DFT results

- orthorhombic ordered ZnSe$_{0.5}$Te$_{0.5}$ [Pmmn]: r2SCAN volume of the conventional unit cell (8 atoms) 169.6 Å³
- body-centered cubic barium metal: PBE+D4 volume of the conventional unit cell 125.7 Å³, number of atoms in the cell 2
- ScAgO2 [P63/mmc]: PBE volume of the conventional unit cell (Z = 2) 113.4 Å³
- In2ScAlO6 [R-3]: PBEsol volume of the conventional unit cell (hexagonal axes) 335.5 Å³, number of formula units Z 3